A random solid solution of Zn0.857Pb0.143Se (space group F-43m) was studied in DFT-r2SCAN (remark: The cell didn't keep the structure that is given, since its atoms moved up to 1.3 Å from their sites, so its values are those of a distorted form), where its mean lengths of the given structures bonds (Zn–Se) equals 2.47 Å and its mean lengths of the given structures bonds (Pb–Se) equals 2.91 Å. A random solid solution of Ga0.867P0.133N (space group P6_3mc) was studied in DFT-r2SCAN (remark: The cell didn't keep the structure that is given, since its atoms moved up to 1.1 Å from their sites, so its values are those of a distorted form), where its mean lengths of the given structures bonds (Ga–N) equals 1.98 Å and its mean lengths of the given structures bonds (P–N) equals 1.94 Å.